First-principles data

HSE gives GaAlNP (space group P3m1) (+4.5% uniaxial strain along [0001], other dimensions held) a strain-induced change in total energy of 26.25 meV/atom and an axial stress under uniaxial loading (tensile positive) of 11.64 GPa.